Computed values

Calculations on HfNi2Cu [I4/mmm] with r2SCAN yield a Drude plasma frequency of 4.62 eV, a r.m.s. Fermi speed of 5.25 ×10⁵ m/s, a product of resistivity and mean free path of 12.9 ×10⁻¹⁶ Ω m², an ωp,min of 4.43 eV, an ωp,max of 4.98 eV and a ρλ along the most favorable axis of 10.9 ×10⁻¹⁶ Ω m². Calculations on Ti4ZnAlN2 [P-6m2] with r2SCAN yield a Drude plasma frequency of 2.40 eV, a r.m.s. Fermi speed of 2.84 ×10⁵ m/s, a product of resistivity and mean free path of 25.8 ×10⁻¹⁶ Ω m², an ωp,min of 1.73 eV, an ωp,max of 2.68 eV and a ρλ along the most favorable axis of 22.5 ×10⁻¹⁶ Ω m². Calculations on NiIr [C2/m] with r2SCAN yield a Drude plasma frequency of 5.57 eV, a r.m.s. Fermi speed of 3.68 ×10⁵ m/s, a product of resistivity and mean free path of 6.54 ×10⁻¹⁶ Ω m², an ωp,min of 3.89 eV, an ωp,max of 6.49 eV and a ρλ along the most favorable axis of 5.34 ×10⁻¹⁶ Ω m². Calculations on TiNbAl6 [P4/mmm] with r2SCAN yield a Drude plasma frequency of 2.78 eV, a r.m.s. Fermi speed of 4.20 ×10⁵ m/s, a product of resistivity and mean free path of 28.3 ×10⁻¹⁶ Ω m², an ωp,min of 2.50 eV, an ωp,max of 2.90 eV and a ρλ along the most favorable axis of 26.3 ×10⁻¹⁶ Ω m². With r²SCAN+rVV10, we obtain for CaCrC [P4/nmm] a Drude plasma frequency of 2.73 eV, a r.m.s. Fermi speed of 3.20 ×10⁵ m/s, a product of resistivity and mean free path of 23.3 ×10⁻¹⁶ Ω m², an ωp,min of 1.61 eV, an ωp,max of 3.14 eV and a ρλ along the most favorable axis of 17.7 ×10⁻¹⁶ Ω m². With r2SCAN, we obtain for Mg2Rh2AgZn5 [P4/mbm] a Drude plasma frequency of 3.82 eV, a r.m.s. Fermi speed of 5.51 ×10⁵ m/s, a product of resistivity and mean free path of 21.6 ×10⁻¹⁶ Ω m², an ωp,min of 3.23 eV, an ωp,max of 4.78 eV and a ρλ along the most favorable axis of 14.8 ×10⁻¹⁶ Ω m². With r2SCAN, we obtain for BaCu5P3 [Cmcm] a Drude plasma frequency of 3.35 eV, a r.m.s. Fermi speed of 4.31 ×10⁵ m/s, a product of resistivity and mean free path of 20.2 ×10⁻¹⁶ Ω m², an ωp,min of 2.14 eV, an ωp,max of 4.24 eV and a ρλ along the most favorable axis of 12.8 ×10⁻¹⁶ Ω m². With r²SCAN+U+rVV10, we obtain for Rb2NiI5 [I4mm] a Drude plasma frequency of 0.44 eV, a r.m.s. Fermi speed of 2.17 ×10⁵ m/s, a product of resistivity and mean free path of 625 ×10⁻¹⁶ Ω m², an ωp,min of 0.21 eV, an ωp,max of 0.52 eV and a ρλ along the most favorable axis of 466 ×10⁻¹⁶ Ω m². Calculations on HfNi2Pd [P4/mmm] with r2SCAN yield a Drude plasma frequency of 2.55 eV, a r.m.s. Fermi speed of 3.90 ×10⁵ m/s, a product of resistivity and mean free path of 45.6 ×10⁻¹⁶ Ω m², an ωp,min of 2.22 eV, an ωp,max of 2.70 eV and a ρλ along the most favorable axis of 39.5 ×10⁻¹⁶ Ω m². With r2SCAN, we obtain for Ta4NbRh [Cmmm] a Drude plasma frequency of 4.91 eV, a r.m.s. Fermi speed of 5.52 ×10⁵ m/s, a product of resistivity and mean free path of 12.2 ×10⁻¹⁶ Ω m², an ωp,min of 3.93 eV, an ωp,max of 5.44 eV and a ρλ along the most favorable axis of 9.88 ×10⁻¹⁶ Ω m². With r2SCAN, we obtain for YSc3Pd8Sn4 [R-3m] a Drude plasma frequency of 3.93 eV, a r.m.s. Fermi speed of 5.07 ×10⁵ m/s, a product of resistivity and mean free path of 17.0 ×10⁻¹⁶ Ω m², an ωp,min of 3.51 eV, an ωp,max of 4.13 eV and a ρλ along the most favorable axis of 15.5 ×10⁻¹⁶ Ω m². Calculations on SrPdRuO6 [P312] with r2SCAN yield a Drude plasma frequency of 0.79 eV, a r.m.s. Fermi speed of 1.04 ×10⁵ m/s, a product of resistivity and mean free path of 87.5 ×10⁻¹⁶ Ω m², an ωp,min of 0.56 eV, an ωp,max of 0.88 eV and a ρλ along the most favorable axis of 71.8 ×10⁻¹⁶ Ω m². With r2SCAN, we obtain for Mg3AuIn [Pm-3m] a Drude plasma frequency of 6.01 eV, a r.m.s. Fermi speed of 9.59 ×10⁵ m/s and a product of resistivity and mean free path of 13.8 ×10⁻¹⁶ Ω m². With r2SCAN, we obtain for BaIr2GaSi [P4/nmm] a Drude plasma frequency of 3.76 eV, a r.m.s. Fermi speed of 5.69 ×10⁵ m/s, a product of resistivity and mean free path of 20.4 ×10⁻¹⁶ Ω m², an ωp,min of 3.49 eV, an ωp,max of 3.89 eV and a ρλ along the most favorable axis of 18.7 ×10⁻¹⁶ Ω m². With r2SCAN, we obtain for Sc3FeC3 [Cmcm] a Drude plasma frequency of 2.25 eV, a r.m.s. Fermi speed of 2.57 ×10⁵ m/s, a product of resistivity and mean free path of 27.1 ×10⁻¹⁶ Ω m², an ωp,min of 1.56 eV, an ωp,max of 2.65 eV and a ρλ along the most favorable axis of 19.2 ×10⁻¹⁶ Ω m². Calculations on Sc2Ru2Ga [P4/mbm] with r2SCAN yield a Drude plasma frequency of 3.15 eV, a r.m.s. Fermi speed of 4.23 ×10⁵ m/s, a product of resistivity and mean free path of 22.2 ×10⁻¹⁶ Ω m², an ωp,min of 2.27 eV, an ωp,max of 4.41 eV and a ρλ along the most favorable axis of 11.7 ×10⁻¹⁶ Ω m².